First-principles data

orthorhombic Ca3N3V (#63)
functional: DFT-HSE06
density-of-states mass of the holes in HSE06: 9.90 mₑ
complexity factor of the holes in HSE06: 17.7
hole mass in HSE06, in the lightest direction: 0.49 mₑ
least vertical distance from the holes' band to the next, near its edge, in HSE06: 0.00 eV
assured complexity factor of the holes in HSE06: 10.2
assured density-of-states mass of the holes in HSE06: 5.84 mₑ

chalcopyrite AgAlS2 (#122)
functional: HSE06 with spin-orbit coupling where it matters, at 300 K
density-of-states mass of the holes in HSE06: 5.95 mₑ